Simulation summary

| crystal | symmetry | system | functional | remark | result | measured |
|---|---|---|---|---|---|---|
| trigonal rubidium silver titanium bromide (RbAgTiBr<sub>6</sub>) | No. 149 | - | r2SCAN+rVV10 | - | in-plane electron effective mass m*<sub>ab</sub> 4.0 m0; c-axis electron effective mass 9.2 m0 | - |
| CuInSiS4 | I-4 | In vacancy | r2SCAN with HSE06 band edges | further charges may be stable | ZPL of the conduction-band-to-defect transition (initial charge state -2) 1.17 eV; Franck–Condon shift for electron capture at charge -2 0.21 eV; ⟨ħω⟩ (e⁻ capture, initial q = -2) 52 meV; lower bound on the Huang–Rhys factor S for electron capture in charge state -2 4.1; classical barrier height E<sub>b</sub> for radiationless electron capture at defect charge -2 1.08 eV; PL band maximum ħω_max for radiative capture of a CBM electron in charge state -2 0.96 eV | - |
| Zr-terminated SrZrO<sub>3</sub>(010)/V(110) interface | - | - | r2SCAN+rVV10 | - | equilibrium interfacial distance d<sub>0</sub> 1.40 Å | - |
| Sr6YGa(BO3)6 | R-3 | - | r²SCAN | - | root mean square atomic displacement (Sr, ∥ c, 298 K) 0.082 Å; √⟨u_⊥c²⟩ of Sr at 298 K 0.084 Å; root mean square atomic displacement (Y, ∥ c, 298 K) 0.067 Å; √⟨u_⊥c²⟩ of Y at 298 K 0.075 Å; root mean square atomic displacement (Ga, ∥ c, 298 K) 0.066 Å; √⟨u_⊥c²⟩ of Ga at 298 K 0.070 Å | - |
| orthorhombic sodium silver oxide (NaAg<sub>3</sub>O<sub>2</sub>) | No. 72 | - | r²SCAN | - | stiffness matrix element C<sub>11</sub> 76.5 GPa; stiffness matrix element C<sub>12</sub> 59.1 GPa; stiffness matrix element C<sub>13</sub> 51.2 GPa; stiffness matrix element C<sub>22</sub> 95.9 GPa; stiffness matrix element C<sub>23</sub> 65.0 GPa; stiffness matrix element C<sub>33</sub> 118 GPa | - |
| BaPdAs | - | (11-20) film, about 9 Å thick, with Co for the outermost Pd | vdW-DF2 | - | total magnetic moment per atom 0.31 μB per atom | - |
| trigonal ordered SnTe<sub>0.25</sub>S<sub>1.75</sub> | No. 156 | ultrathin sheet, 2 layers thick | GW (G0W0 from r2SCAN) | - | theoretical electronic band gap 1.86 eV | - |
| GdTa6Cl18 | R-3 | - | r2SCAN+rVV10 | - | total magnetic moment per atom 0.32 μB per atom | - |
| triclinic copper platinum fluoride (CuPtF<sub>6</sub>) | No. 2 | at T = 300 K | r²SCAN | - | phonon frequency below which 50% of the heat is carried for a grain size of 100 nm 58 1/cm; phonon frequency below which 90% of the heat is carried for a grain size of 100 nm 168 1/cm | - |
| cubic cobalt ruthenium oxide (CoRu<sub>2</sub>O<sub>4</sub>) | No. 227 | - | r2SCAN+U | the magnetic order is undecided | site magnetic moment (max.) 2.44 μB; volume magnetization μ<sub>0M</sub> 0.30 T; absolute value of the spin polarization at E<sub>F</sub> 100 %; FM stabilisation energy against the most favourable competing order -8 meV per magnetic atom | - |
| monoclinic Y<sub>6</sub>Ga<sub>2</sub>SeS<sub>11</sub> | No. 8 | - | r²SCAN | - | energy of mixing ΔE<sub>mix</sub> (reference states: Y<sub>3</sub>GaS<sub>6</sub> and Y<sub>3</sub>GaSe<sub>6</sub>, both in space group Cmc21) -0.833 meV atom⁻¹ | - |
| hexagonal yttrium magnesium copper silicide (Y<sub>3</sub>Mg<sub>3</sub>CuSi<sub>2</sub>) | No. 189 | - | r²SCAN | - | G-modulus 54.7 GPa; modulus of elasticity in tension 132 GPa; lateral contraction ratio ν 0.20; mass per unit volume 3.99 g/cm^3; bulk modulus of elasticity 73.5 GPa; elastic anisotropy (universal index) 0.59 | - |
| CsScS2 | R-3m | - | HSE06 | - | theoretical electronic band gap 2.64 eV | - |
| InAl2NAs2 | P3m1 | -1% biaxial strain in the (0001) plane | PBEsol | - | volume 19.8 Å³/atom | - |
| Rb2HfCl4F2 | C2/m | - | r2SCAN+rVV10 | - | m<sub>e</sub>*[010] 0.91 m0; effective mass of electrons at an angle of 20° to [10−1] 4.5 m0; effective mass of electrons at an angle of 18° to [101] 28 m0 | - |
| NiPS4 | P-1 | - | r2SCAN+rVV10 | - | stiffness matrix element C<sub>44</sub> 30.8 GPa; stiffness matrix element C<sub>55</sub> 9.6 GPa; stiffness matrix element C<sub>66</sub> 11.4 GPa; stiffness matrix element C<sub>14</sub> 6.0 GPa; stiffness matrix element C<sub>15</sub> -1.4 GPa; stiffness matrix element C<sub>16</sub> -3.3 GPa | - |
| Ba4RhAu | P21/c | - | r²SCAN | - | N(E<sub>F</sub>) including spin-orbit coupling 0.39 per eV per atom | - |
| zircon-type LuVO4 | I41/amd | - | r²SCAN | - | α<sub>V</sub>/3 at 100 K 1.6 ppm/K; α<sub>V</sub>/3 at 200 K 3.0 ppm/K; α<sub>V</sub>/3 at room temperature 3.8 ppm/K; α<sub>V</sub>/3 at 400 K 4.3 ppm/K; α<sub>V</sub>/3 at 500 K 4.6 ppm/K; α<sub>V</sub>/3 at 700 K 5.0 ppm/K | linear thermal expansion coefficient = 6.34 10⁻⁶/K (zircon, 298 to 1273 K, average over axes, high-temperature XRD) |
| monoclinic Cd<sub>6</sub>Zn<sub>3</sub>HgSe<sub>2</sub>Te<sub>8</sub> | No. 6 | - | PET-MAD-S 1.6 (machine-learned potential) | - | volume 31.9 Å³/atom | - |
| monoclinic Ga<sub>2</sub>S<sub>3</sub> | - | temperature: 300, bands: hse06, carriers: electrons, doping: 19 | AMSET (r2SCAN's bands fitted to HSE06's, with spin-orbit coupling) | - | n-type Seebeck coefficient S (10¹⁹ cm⁻³, 300 K, AMSET) -153 μV/K; maximum n-type power factor at room temperature (AMSET) 4.7 μW/(cm K²); maximum n-type power factor along the best axis at room temperature (AMSET) 6.0 μW/(cm K²); n-type power factor anisotropy at room temperature (AMSET, best-axis peak over worst-axis value at the same doping) 1.5; maximum figure of merit zT under electron doping at room temperature using an assumed lattice thermal conductivity 0.12 | - |
| cubic intermetallic MoMn<sub>4</sub>Ru | No. 216 | - | r²SCAN | - | unscreened free-electron (Drude) plasma energy 1.88 eV; first (lowest) plasmon energy 9.80 eV; solar absorptance α<sub>s</sub> (opaque) 39 %; visible transmittance T<sub>vis</sub> at a film thickness of 10 nm 13 %; absorptive part ε<sub>2</sub> of the interband dielectric function averaged from 800 to 2500 nm 51 | - |
| tetragonal rubidium actinium molybdenum oxide (RbAcMo<sub>2</sub>O<sub>8</sub>) | No. 126 | - | r²SCAN | - | number of electrons in occupied 4p states per Rb atom 6.0; occupied Rb 4p band center relative to the valence band maximum -8.44 eV; number of electrons in occupied 6d states per Ac atom 1.0; occupied Ac 6d band center relative to the valence band maximum -2.66 eV; number of electrons in occupied 5f states per Ac atom 0.4; occupied Ac 5f band center relative to the valence band maximum -1.92 eV | - |
| orthorhombic rubidium iodide (RbI<sub>3</sub>) | No. 62 | hydrogen at an interstitial site (H<sub>i</sub>), growth conditions giving the lowest defect formation energy | r2SCAN+rVV10 with HSE06 band edges | - | defect formation energy at the valence band maximum (q = +1) 0.35 eV; defect formation energy at the valence band maximum (q = 0) 1.43 eV; defect formation energy at the valence band maximum (q = -1) 2.63 eV | - |
| hexagonal intermetallic SrPdCu<sub>4</sub> | No. 187 | - | PET-OMat-S (machine-learned potential) | - | volume 16.7 Å³/atom | - |
| TiP-type HfP | - | - | PBEsol with spin–orbit coupling | - | TCR at room temperature 0.38 % per K; ρ(77 K) 4.1 μΩ-cm; 8 nm wire resistivity at room temperature along the best of three axes 48 μΩ-cm; current-weighted electron mean free path at room temperature 12 nm; Drude relaxation time at room temperature 21 fs; electronic contribution to the thermal conductivity at room temperature (Wiedemann–Franz law) 27 W/(m K) | - |
| trigonal magnesium cadmium oxide (MgCd<sub>7</sub>O<sub>8</sub>) | No. 156 | - | HSE06 | - | electronic part of the relative permittivity (ε<sub>el</sub>) 4.25; refractive index n 2.06; birefringence 0.000; reflectivity below the band gap 0.120; electronic polarizability volume 31.0 Å³ per formula unit | - |
| tetragonal intermetallic U<sub>2</sub>Pt<sub>2</sub>In(100) | No. 127 | 7.7 Å slab | r²SCAN | not the ground state; doubtful: it includes the strain energy of another functional's geometry | surface formation energy 1.60 J m⁻² | - |
| tetragonal AgCuZnSiTe<sub>4</sub> | No. 82 | - | HSE06 | - | volume 28.5 Å³/atom | - |
| rhombohedral thallium samarium sulfide (TlSmS<sub>2</sub>) | No. 166 | - | GW (G0W0 from r2SCAN) | 4f levels left out | theoretical electronic band gap 2.75 eV | - |
| KPuVCl6 | P-31c | - | r2SCAN+U+rVV10 | - | volume magnetization μ<sub>0M</sub> 0.36 T | - |
| Na4LiCuF8 | Cmmm | - | HSE06 | - | theoretical electronic band gap 4.09 eV | - |
| monoclinic intermetallic Mg<sub>2</sub>CdSc<sub>6</sub>In<sub>3</sub> | No. 12 | - | r2SCAN+D3(BJ)-ATM | - | theoretical electronic band gap 0.00 eV | - |